marshite (CuI)
functional: HSE06+D3
conventional cell volume (Z = 4): 212.1 Å³
volume per atom: 26.51 Å³

defect chalcopyrite HgGa2Se4
functional: PET-OMat-S (machine-learned potential)
unit-cell volume (Z = 2): 381.1 Å³

C2 Fe1 O6 Rb1 (space group R-3, No. 148)
functional: r2SCAN
unit cell volume (hexagonal axes): 390.9 Å³
number of atoms in the cell: 30

Hf1 S1 Te1 (space group P6_3mc, No. 186)
functional: rVV10
volume of the unit cell (Z = 2): 162.9 Å³

Al1 B3 N3 P1 (space group Cm, No. 8)
functional: PET-OMat-S (machine-learned potential)
conventional cell volume: 278.5 Å³
number of atoms in the cell: 32

chalcopyrite AgAlSe2 (space group I-42d)
functional: r2SCAN
unit cell volume (16 atoms): 393.9 Å³

S6 Sc2 Ta1 (space group C2/m, No. 12)
functional: r²SCAN+D4
conventional cell volume (18 atoms): 394.0 Å³
volume per atom: 21.89 Å³

O6 Pb2 Ta1 Zr1 (space group R3m, No. 160)
functional: r²SCAN-L
conventional cell volume (hexagonal axes, Z = 3): 420.5 Å³
volume per atom: 14.02 Å³

C2 Mo1 Os5 Re2 (space group P-6m2, No. 187)
functional: r2SCAN
unit-cell volume: 125.5 Å³
number of formula units Z: 1

As3 Ba2 Zn2 (space group C2/m, No. 12)
functional: r²SCAN+rVV10
cell volume (Z = 4): 733.0 Å³

ordered Ba0.5Sr0.5RhCoAs2 (space group C222, No. 21)
functional: HSE06
volume of the unit cell (20 atoms): 387.5 Å³
volume per atom: 19.38 Å³

Ir2 Zn1 Zr1 (space group I4/mmm, No. 139)
functional: N12
unit cell volume: 123.7 Å³
number of atoms in the cell: 8